Calculated properties

Calculations on In4AlP3Sb2 [I-4m2] with AM05 yield a volume of the conventional unit cell of 568.3 Å³ and a number of formula units Z of 2.